First-principles data

Ir4Zn3Ga [I4/mmm] was studied in r²SCAN, where its bulk elastic modulus equals 237 GPa.